Simulation summary

We ran hybrid DFT (HSE06) on WZn12 (space group Im-3) (remark: doubtful: it includes the strain energy of another functional's geometry) and found that its heat of formation is 0.17 eV/atom.

When La2Au2AlInGa4 (space group Pmm2) (1 + 1 superlattice) is calculated with DFT (r2SCAN), the average distance between Al and its 4 nearest neighbours is 2.616 Å.

We ran hybrid DFT (HSE06) on GaAuS₂ (space group #7) and found that its theoretical energy gap is 1.97 eV.

We ran r²SCAN+rVV10 with HSE06 band edges on InGeSe (space group #166) and found that its p-type Fermi-level pinning energy relative to the valence band maximum is -0.54 eV and its n-type pinning energy below the conduction band minimum is -0.66 eV.